First-principles data

[DFT-r2SCAN] LiZnGaSi3AsSe (R-3m): unit-cell volume (hexagonal axes, Z = 6) = 987.4 Å³
[r²SCAN+rVV10] NbOTe (P4/nmm): unit-cell volume (Z = 2) = 112.0 Å³
[DFT-r2SCAN] CoPdP (P4/nmm): unit-cell volume = 74.50 Å³, number of atoms in the cell = 6, volume per atom = 12.42 Å³
[DFT-HSE06] KTlAu2I4 (I222): unit-cell volume (Z = 2) = 669.3 Å³
[DFT-r2SCAN] Y2In2S (R-3m): unit-cell volume (hexagonal axes) = 398.2 Å³, number of formula units Z = 3
[RPBE] CoRhAl6 (P-6m2): unit-cell volume (Z = 1) = 121.4 Å³
[GFN1-xTB (tight binding)] In2GaAlN4 (C2): unit-cell volume = 234.7 Å³, number of formula units Z = 2, volume per atom = 14.67 Å³
[DFT-PBEsol] AgGaTe2 (I-42d): unit-cell volume = 477.2 Å³, number of formula units Z = 4
[DFT-PBEsol] NbIr (Pmma): unit-cell volume = 62.47 Å³, number of atoms in the cell = 4
[r²SCAN+rVV10] K4MgS3 (P-1): unit-cell volume (16 atoms) = 430.6 Å³
[PET-OMAD-S (machine-learned potential)] Y3Pd2Cd4 (C2/m): unit-cell volume = 396.3 Å³, number of formula units Z = 2
[DFT-r2SCAN] Nd2MgN2Se (P6_3/mmc): unit-cell volume (12 atoms) = 219.6 Å³, volume per atom = 18.30 Å³
[PET-OMAD-S (machine-learned potential)] In3GaP2As2 (Pmm2): unit-cell volume = 202.9 Å³, number of atoms in the cell = 8
[DFT-PBE] InBPBi (Pmm2): unit-cell volume = 93.65 Å³, number of atoms in the cell = 4
[HSE06+D3] KTaSBr4 (C2): unit-cell volume = 402.9 Å³, number of formula units Z = 2, volume per atom = 28.78 Å³
[GAM] WIr3 (Pm-3m): unit-cell volume = 58.29 Å³, number of atoms in the cell = 4
[PET-OMAD-S (machine-learned potential)] SrAu2Ga (R-3m): unit-cell volume (hexagonal axes) = 276.4 Å³, number of formula units Z = 3
[DFT-r2SCAN] CF-type CaAl2O4: unit-cell volume (28 atoms) = 263.8 Å³
[r²SCAN+D4] Ge16HF31 (P1): unit-cell volume (Z = 1) = 745.9 Å³
[rev-vdW-DF2] MnFeP2S6 (C2): unit-cell volume = 379.7 Å³, number of formula units Z = 2
[DFT-r2SCAN] LaYPd4Si4 (P4/mmm): unit-cell volume (Z = 1) = 176.5 Å³
[DFT-r2SCAN] CuCr3Se5 (Pna2_1): unit-cell volume = 717.1 Å³, number of formula units Z = 4
[DFT-r2SCAN] SrInAlO4 (Cmcm): unit-cell volume (Z = 4) = 373.2 Å³
[DFT-PBEsol] ZnN (F-43m): unit-cell volume = 91.67 Å³, number of formula units Z = 4